- Cs2Ag2PaTe4 [C2/m]: r2SCAN+rVV10 electron effective mass 5.50 m₀
- SrYAuS3 [Cmcm]: r²SCAN mass per unit volume 5.680 g/cm3, mean nearest-neighbour distance 2.618 Å, a-axis length 4.013 Å, length of lattice vector b 13.27 Å, unit-cell edge length c 10.31 Å, average distance from the Au site to its 4 nearest neighbors 2.515 Å
- amorphous Si4O5N2, Mo on Si's site, mean over sites: HSE (remark: this method failed its lab check in oxides; a learned potential made the glass; HSE06 spreads holes too much in silica) effective Hubbard correlation energy U of the defect in the +1 charge state 2.03 eV, effective Hubbard correlation energy U of the defect in the 0 charge state 1.96 eV
- Sc5GaAl2 [I4/mcm]: r²SCAN ε_2^inter(0.5 eV) 62, ε_2^inter(0.75 eV) 57, ε_2^inter(1 eV) 42, ε_2^inter(1.25 eV) 27, ε_2^inter(1.5 eV) 23, ε_2^inter(2 eV) 11
- Nb2CoOsSn2 [I-42d], (103) surface: r²SCAN electron work function 4.24 eV
- Y5Fe [C2/m]: r²SCAN V/N 29.3 Å3/atom
- ZnCd5S4Se2 [Cm]: r²SCAN softest optical mode frequency at q = 0 (negative if unstable) 37.29 cm-1, mean high-frequency relative permittivity 5.747, direction-averaged n(0) 2.397
- MoWN4 [P-6m2], 1:1 superlattice: GGA-PBEsol (remark: doubtful) mean high-frequency relative permittivity 14.38, direction-averaged n(0) 3.792